barium yttrium iron oxide (Ba₄Y₂Fe₂O₁₁) [No. 26]
functional: HSE06
unit-cell volume (Z = 2): 592.8 Å³

Fe3Mn [P2/m]
functional: BEEF-vdW
unit-cell volume (Z = 1): 45.46 Å³

Ag15Al8RhB8Se32 [P-4]
functional: r2SCANh
unit-cell volume: 1381 Å³
number of atoms in the cell: 64

intermetallic LiHo₂In [No. 225]
functional: r²SCAN
unit-cell volume (16 atoms): 404.5 Å³